Simulation summary

Crystal & Space group & Case & Functional & Result & observed \\
\hline
B1 CdS & - & biaxially strained by +2% in the (001) plane, cell otherwise fixed & DFT-HSE06 & computed band gap E$_{g}$ 0.8 eV & unstrained CdS (P63mc): band gap = 2.42 eV (bulk) \\
MgCrP$_{2}$O$_{7}$ & P2$_{1}$/c, no. 14 & - & DFT-HSE06 & computed E$_{g}$ (direct) 4.13 eV & - \\